RbC3O3 (C2/m)
functional: DFT-r2SCAN
unit cell volume: 391.7 Å³
number of atoms in the cell: 28
volume per atom: 13.99 Å³

MgZn5O6 (P3m1)
functional: DFT-PBEsol
volume of the conventional unit cell (12 atoms): 141.6 Å³
volume per atom: 11.80 Å³

W9FeAl (R3m)
functional: DFT-r2SCAN
unit cell volume (hexagonal axes): 510.2 Å³
number of formula units Z: 3
volume per atom: 15.46 Å³

TiIr2B4 (Immm)
functional: DFT-PBEsol
unit cell volume: 131.2 Å³
number of formula units Z: 2
volume per atom: 9.368 Å³

TaNbC2 (Pmm2)
functional: DFT (LDA)
unit cell volume: 44.52 Å³
number of formula units Z: 1

PbBe7S5Se3 (P3m1)
functional: PET-OMat-S+D3(BJ) (machine-learned potential)
cell volume V (16 atoms): 267.4 Å³

UCo3Be2 (P6/mmm)
functional: DFT-r2SCAN
unit cell volume: 70.50 Å³
number of atoms in the cell: 6

ZnWO4 (P2/c)
functional: r²SCANh
unit cell volume: 130.7 Å³
number of atoms in the cell: 12

Ag6InAu (P4/mmm)
functional: PET-OMAD-S (machine-learned potential)
volume of the conventional unit cell (8 atoms): 137.5 Å³

LaFeBr (P-3m1)
functional: r²SCAN+rVV10
volume of the unit cell (Z = 2): 163.4 Å³

Mn5Fe (Cmmm)
functional: DFT-r2SCAN
remark: doubtful
cell volume: 155.6 Å³
number of atoms in the cell: 12

CuFeO(OH)2F (P1)
functional: r²SCAN+U+rVV10
cell volume (8 atoms): 68.00 Å³